Sc₂Si₂O₇ (110) (thortveitite type)–Rh (001) interface; r2SCAN+rVV10 (remark: this method failed a lab check: a work of adhesion's change between two substrates); ideal work of separation (W_sep): 1.28 J m-2; effective work of adhesion min(W_sep, 2γ_metal): 1.28 J m-2; contact angle (CA): 126 deg
R3m MoS2(0001) on P-421m AgYTe2(100); r2SCAN+rVV10; separation work: 0.190 J m-2; shortest interfacial contact distance: 3.52 angstrom; interface dipole barrier: 0.177 eV